DFT results

1. Zr₃ZnO (space group Cmcm): r²SCAN, harmonic, at constant volume constant-volume heat capacity at 298 K (r2SCAN, harmonic approximation) 113.0 J/(mol K)
2. CrB-type ZrSi: r²SCAN, harmonic, at constant volume constant-volume heat capacity at 298 K (r2SCAN, harmonic approximation) 43.6 J/(mol K)
3. Ba₅Bi₂O₂ (space group P4/mmm): r²SCAN+rVV10, harmonic, at constant volume constant-volume heat capacity at 298 K (r2SCAN, harmonic approximation) 216.9 J/(mol K)
4. Y2BC2 (space group I4/mmm): r²SCAN, harmonic, at constant volume constant-volume heat capacity at 298 K (r2SCAN, harmonic approximation) 92.5 J/(mol K)
5. ZnAlON (space group P3m1): r²SCAN, harmonic, at constant volume constant-volume heat capacity at 298 K (r2SCAN, harmonic approximation) 69.2 J/(mol K)
6. La₆Sn₃O₂ (space group I4/mmm): r²SCAN, harmonic, at constant volume constant-volume heat capacity at 298 K (r2SCAN, harmonic approximation) 263 J/(mol K)
7. Cd2TeSe (space group I-42d), element: Te: r²SCAN+rVV10, harmonic, at constant volume constant-volume heat capacity at 298 K (r2SCAN, harmonic approximation) 96.8 J/(mol K)
8. LiY₃Te₄ (space group I4/mmm): r²SCAN+rVV10, harmonic, at constant volume constant-volume heat capacity at 298 K (r2SCAN, harmonic approximation) 193.6 J/(mol K)
9. Ti9Si2C8 (space group P-3m1): r²SCAN, harmonic, at constant volume constant-volume heat capacity at 298 K (r2SCAN, harmonic approximation) 334 J/(mol K)
10. YSb3Se6 (space group P21/m): r²SCAN+rVV10, harmonic, at constant volume constant-volume heat capacity at 298 K (r2SCAN, harmonic approximation) 241 J/(mol K)
11. Ba₃Ge₂Si₂Te (space group I-42m): r²SCAN+rVV10, harmonic, at constant volume constant-volume heat capacity at 298 K (r2SCAN, harmonic approximation) 189.6 J/(mol K)
12. MgCo₂Be₈Si (space group P-4m2): r²SCAN, harmonic, at constant volume constant-volume heat capacity at 298 K (r2SCAN, harmonic approximation) 200 J/(mol K)